First-principles data

C13H16ClNOS in P-1 by r²SCAN+rVV10 shifted to the HSE06 gap => zero-frequency electronic refractive index 1.75, electronic contribution to the dielectric constant 3.07, refractive index at 589 nm 1.79, zero-frequency electronic birefringence Δn(0) 0.140, Δn(589 nm) 0.151, Abbe coefficient 28
tetragonal rubidium tetrabromopalladate(II) in P4/mmm, No. 123 by r²SCAN+rVV10 shifted to the HSE06 gap => zero-frequency electronic refractive index 1.79, electronic contribution to the dielectric constant 3.22, refractive index at 589 nm 1.86, zero-frequency electronic birefringence Δn(0) 0.241, Δn(589 nm) 0.298, E<sub>onset</sub> (direct absorption, α = 1/μm) 3.59 eV
triclinic YSc<sub>3</sub>(BO<sub>3</sub>)<sub>4</sub> in P-1, No. 2 by r²SCAN shifted to the HSE06 gap => zero-frequency electronic refractive index 1.80, electronic contribution to the dielectric constant 3.24, refractive index at 589 nm 1.82, zero-frequency electronic birefringence Δn(0) 0.065, Δn(589 nm) 0.067, Abbe coefficient 54
SrCeAg2Br8 in P-1 by r²SCAN+rVV10 shifted to the HSE06 gap => zero-frequency electronic refractive index 2.07, electronic contribution to the dielectric constant 4.29, refractive index at 589 nm 2.07, zero-frequency electronic birefringence Δn(0) 0.161, Δn(589 nm) 0.380, E<sub>onset</sub> (direct absorption, α = 1/μm) 1.68 eV